rhombohedral chromium hexafluoride in R-3 by rev-vdW-DF2 -> cell volume V (hexagonal axes, 21 atoms) 266.9 Å³
Y2ZrGeTe6 in P63/mcm by r2SCAN+rVV10 -> cell volume V 695.8 Å³, number of atoms in the cell 20
cubic perovskite lead metastannate by GGA-PBE -> cell volume V (Z = 1) 70.12 Å³, volume per atom 14.02 Å³
hexagonal NbWIr<sub>6</sub> in P-6m2 by HSE -> cell volume V (Z = 1) 115.3 Å³
2H-tantalum(IV) sulfide by PBE+D3(BJ) -> cell volume V 113.5 Å³, number of formula units Z 2
orthorhombic Hf<sub>3</sub>P<sub>2</sub> in Pnma by r²SCAN -> cell volume V (Z = 4) 358.0 Å³, volume per atom 17.90 Å³
orthorhombic La₂YMn₄Sn₄ in Immm by HSE (remark: not the ground state) -> cell volume V 545.9 Å³, number of formula units Z 2
monoclinic BaIn<sub>2</sub>BiSb in P2<sub>1</sub>/m by r2SCAN+rVV10 -> cell volume V (Z = 4) 699.6 Å³
tetragonal TiFe<sub>3</sub>Co<sub>4</sub> in P4/mmm by r²SCAN -> cell volume V 94.96 Å³, number of atoms in the cell 8
monoclinic YLuTi<sub>2</sub>O<sub>7</sub> in C2 by MACE-MPA-0 (machine-learned potential) -> cell volume V 326.8 Å³, number of formula units Z 2, volume per atom 14.85 Å³
orthorhombic ScInO<sub>3</sub> in Pna2<sub>1</sub> by r²SCAN -> cell volume V 238.1 Å³, number of formula units Z 4
trigonal Ta<sub>2</sub>VC<sub>3</sub> in P-3m1 by MACE-MPA-0 (machine-learned potential) -> cell volume V (Z = 1) 63.02 Å³